Compound; Space group; Functional; Lowest optical phonon at the zone centre (negative if imaginary) [cm⁻¹]
Ta4Rh4Ga2BiSb; I-4; PET-MAD-S 1.6 (machine-learned potential); 102.4